First-principles data

[DFT (r2SCAN)] LaGaOS2 (space group Pbcm, orthorhombic): energy above hull = 13 meV/atom, cohesive energy = 5.26 eV/atom, density = 5.16 g/cm³
[r2SCAN+rVV10] HgNF (space group P2_1/c, monoclinic): energy above hull = 101 meV/atom, cohesive energy = 2.97 eV/atom, density = 6.52 g/cm³, formation energy with spin-orbit coupling = -0.825 eV/atom
[DFT (r2SCAN)] Ag13(AsO4)3I4 (space group P2_1/m, monoclinic): energy above hull = 8 meV/atom, cohesive energy = 3.30 eV/atom, density = 6.57 g/cm³, formation energy with spin-orbit coupling = -0.633 eV/atom
[r2SCAN+rVV10] SrSn3Te4 (space group P4/mmm): energy above hull = 28 meV/atom, cohesive energy = 3.49 eV/atom, density = 5.96 g/cm³, formation energy with spin-orbit coupling = -0.682 eV/atom
[r2SCAN+rVV10] CdSe (space group I4/m): energy above hull = 133 meV/atom, cohesive energy = 2.61 eV/atom, density = 4.71 g/cm³ [measured: CdSe (P63mc): cohesive energy 2.46 eV per atom (Born-Haber cycle), density 5.74 g/cm³ (300 K)]
[DFT (r2SCAN)] Sr3CoON2 (space group P4/mmm, tetragonal): energy above hull = 8 meV/atom, cohesive energy = 4.55 eV/atom, density = 4.78 g/cm³
[r2SCAN+U] calcium cobalt oxide Ca3Co2O7 (space group Cc, monoclinic): energy above hull = 83 meV/atom, density = 4.35 g/cm³
[DFT (r2SCAN)] KAmHfZrO6 (space group Cm, monoclinic): energy above hull = 67 meV/atom, cohesive energy = 6.52 eV/atom, density = 7.64 g/cm³, formation energy with spin-orbit coupling = -3.306 eV/atom